* MoSrON$_2$ [P1, No. 1]: GW (G0W0@r²SCAN) calculated band gap 1.8 eV
* Ca-La-Y compound CaLaY [I4mm, No. 107]: r2SCAN density of states at the Fermi energy 1.01 per eV per atom
* Ba$_3$Fe$_2$HfO$_8$ (barium iron hafnium oxide) [P$\bar{3}$m1, No. 164]: r²SCAN+U electron DOS effective mass 9.7 mₑ, effective density of states for electrons at T = 300 K 7.5e+20 per cm³, CB1–CB2 separation within the CBM spin channel 0.00 eV, m$_h$* 6.4 mₑ, hole DOS effective mass 12 mₑ, effective density of states in the valence band at 300 K 1e+21 per cm³
* O$_2$Zn$_2$F$_5$ [Cmmm, No. 65]: r2SCAN Zn 3d PDOS at E$_F$ (states/eV/Zn atom) 0.22, O 2p PDOS at E$_F$ (states/eV/O atom) 0.94, F 2p PDOS at E$_F$ (states/eV/F atom) 0.23
* Sc-Ag-Zn compound Sc$_4$AgZn$_3$ [R$\bar{3}$m, No. 166]: r2SCAN D$_{calc}$ 5.33 g/cm3, energy above the lowest-energy combination of other phases 5 meV per atom, cohesive energy 3.29 eV/atom, DOS at the Fermi level 0.71 per eV per atom
* GeSi3O8 [P3221], F on O's site, site 6c at 0.06 0.85 0.56, in the growth that favours it most: r²SCAN with HSE06 band edges (remark: further charges may be stable) defect formation energy ΔH$_D$,q (q = +1, E$_F$ = E$_V$) -2.19 eV, defect formation energy ΔH$_D$,q (q = 0, E$_F$ = E$_V$) 2.06 eV, defect formation energy ΔH$_D$,q (q = -1, E$_F$ = E$_V$) 6.27 eV
* NiNb3S6 [P6322]: r2SCAN elastic shear modulus 63 GPa, elastic modulus 153 GPa
* GeSi$_5$ [Fmm2, No. 42]: HSE06 calculated E$_g$^dir 0.928 eV
* CdSrGeS$_4$ [Ama2, No. 40]: HSE06 calculated band gap 3.4 eV; vs observed: band gap 2.6 eV (orthorhombic)
* Tl2Cu3PdF12 [C2]: r2SCAN energy separation to the next valence band of the same spin 0.00 eV
* cubic Y$_2$O$_3$ [Ia$\bar{3}$, No. 206], chlorine-on-oxygen substitution, optimal growth conditions for forming the defect: r²SCAN with HSE06 band edges (remark: further charges may be stable) defect formation energy ΔH$_D$,q (q = +1, E$_F$ = E$_V$) -2.82 eV, defect formation energy ΔH$_D$,q (q = -1, E$_F$ = E$_V$) 7.48 eV
* Sr$_2$AsI, thin (11$\bar{2}$0)-oriented layer, roughly 9 angstroms thick, using the ordered phase's crystallographic axes, outermost arsenic atoms replaced by phosphorus: rev-vdW-DF2 calculated band gap 1.1 eV
* ordered Ga$_{0.25}$Al$_{0.75}$As [I$\bar{4}$3m, No. 217]: DD-r²SCANH with spin-orbit coupling calculated band gap 2.2 eV; vs observed: Ga0.25Al0.75As (alloy, F-43m): band gap 2.0 eV (300 K, indirect, Schottky barrier photoresponse)
* Hg2CdS3 [Cmc21], electrons: r²SCAN + spin-orbit coupling (remark: The undoped crystal's own electrons and holes change the coefficient by 10 μV/K or more up to 10¹⁸ per cm³ at 900 K, and the second set's often at heavier doping and lower temperature too. Those values hang on the gap, and on giving electrons and holes the same relaxation time. r2SCAN usually makes a gap too narrow. HSE06 gives these bands a gap of 1.02 eV) Seebeck coefficient (1e+18 cm⁻³ doping, 300 K) -162 μV K⁻¹, Seebeck coefficient (1e+19 cm⁻³ doping, 300 K) -54 μV K⁻¹
* Rb$_2$UO$_4$ (rubidium uranium oxide) [I4/mmm, No. 139]: PBEsol ε(0) 12
* CrSi$_2$ (chromium silicide) [Fddd, No. 70], (001) in-plane biaxial strain of +2%: rev-vdW-DF2 (remark: doubtful: the gap is so narrow that the bands may be crossed or inverted) calculated E$_g$^dir 0.518 eV; vs observed: unstrained CrSi2 (P6222): smallest direct gap 0.67 eV (optical absorption)
* MgTl electrode on a-ZrO$_2$: r²SCAN with HSE06 band edges (remark: a learned potential made the glass; doubtful) barrier height Φ$_{Bp}$ 4.309 eV
* Y$_6$C$_2$O$_2$N [P$\bar{3}$m1, No. 164]: r2SCAN magnetic moment 0.0 μB/atom
* YZr$_2$N$_3$ (yttrium zirconium nitride) [I4/mmm, No. 139]: r2SCAN elastic constant C$_{11}$ 424 GPa, elastic constant C$_{12}$ 150 GPa, elastic constant C$_{13}$ 104 GPa, elastic constant C$_{33}$ 472 GPa, elastic constant C$_{44}$ 147 GPa, elastic constant C$_{66}$ 186 GPa
* LaAlGe (lanthanum aluminum germanide) [I4$_1$md, No. 109]: r2SCAN magnetic moment 0.0 μB/atom
* Sc4Ag2GaAl [R-3m]: r2SCAN bulk modulus K 87 GPa
* LiAgAl2Se4 [I-4]: r2SCAN ∂E$_g$/∂p 85.6 meV/GPa, calculated volume deformation potential of the band gap a$_V$ -4.15 eV, calculated rate of change of the minimum vertical gap with the natural logarithm of volume -4.15 eV, K 48.5 GPa
* cubic diamond (C), substitutional magnesium dopant next to a substitutional magnesium dopant: HSE06 (remark: Mg_C–Mg_C(+2) is lower with its parts further apart; Mg_C–Mg_C(+2) may not be converged; a lower state of Mg_C–Mg_C(+2) may be missing; shallow levels aren't counted) highest stable charge state q$_{max}$ 2 e
* YInTeO6 [P-31c]: r2SCAN rms displacement of Y along c at 298 K 0.063 Å, rms vibrational amplitude of yttrium in a direction perpendicular to c at 298 K 0.071 Å, rms displacement of In along c at 298 K 0.091 Å, rms vibrational amplitude of indium in a direction perpendicular to c at 298 K 0.059 Å, rms displacement of Te along c at 298 K 0.063 Å, rms vibrational amplitude of tellurium in a direction perpendicular to c at 298 K 0.053 Å